{"compound": "Bi7FeGa16S32", "space_group": "I4", "method": "r²SCAN", "net magnetic moment [μB/formula unit]": 3.00}
{"compound": "ZrReS2Te2", "space_group": "P-6m2", "method": "r2SCAN+D3(BJ)", "net magnetic moment [μB/formula unit]": 0.38}
{"compound": "Mn2O3(OH)", "space_group": "C2/m", "method": "r2SCAN+U", "net magnetic moment [μB/formula unit]": 0.00}
{"compound": "Ce2RuInO6", "space_group": "P4/mmm", "method": "LDA", "remark": "doubtful; another spin order may be lower", "net magnetic moment [μB/formula unit]": 1.21}
{"compound": "Zr8C4N3", "space_group": "C2/m", "method": "GGA-PBEsol", "net magnetic moment [μB/formula unit]": 0.00}
{"compound": "LaB3O6 (lanthanum metaborate)", "space_group": "P21/c", "method": "r²SCAN", "net magnetic moment [μB/formula unit]": 0.00}
{"compound": "LiHg2InTe4", "space_group": "I-42m", "method": "r2SCAN+rVV10", "net magnetic moment [μB/formula unit]": 0.00}
{"compound": "L12 Fe3Pt", "method": "r²SCAN", "net magnetic moment [μB/formula unit]": 9.4}
{"compound": "Ti2Si2O7", "space_group": "C2/m", "method": "LDA", "remark": "other calculations of this phase find no net moment", "net magnetic moment [μB/formula unit]": 0.75}
{"compound": "In2Cr4O9", "space_group": "Pbam", "method": "PBE+U", "remark": "another spin order may be lower", "net magnetic moment [μB/formula unit]": 10.01}
{"compound": "Ba3Ir2Zn7", "space_group": "I4/mmm", "method": "r²SCAN", "net magnetic moment [μB/formula unit]": 0.00}
{"compound": "PtTe4", "space_group": "P4/m", "method": "r2SCAN+rVV10", "net magnetic moment [μB/formula unit]": 0.00}